When CoUPb2O6 in Fm-3m, No. 225 is calculated with PBEsol+SOC (remark: doubtful; another spin order may be lower), the magnetic moment is 0.90 μB/formula unit.

When Y2Ge in P-62m, No. 189 is calculated with DFT (r2SCAN), the magnetic moment is 2.0 μB/formula unit.